First-principles data

monoclinic Ni2Ti2SiGe (No. 11) by r2SCAN -> unit cell volume 160.0 Å³, number of formula units Z 2, volume per atom 13.33 Å³
rhombohedral AlGa3NAs3 (No. 160) by LAK -> unit cell volume (hexagonal axes, 24 atoms) 498.4 Å³
tetragonal NbW2Al intermetallic (No. 131) by PBEsol -> unit cell volume 125.7 Å³, number of atoms in the cell 8, volume per atom 15.71 Å³
tetragonal AlCuSi2As4 (No. 121) by HSE06 -> unit cell volume 338.4 Å³, number of atoms in the cell 16, volume per atom 21.15 Å³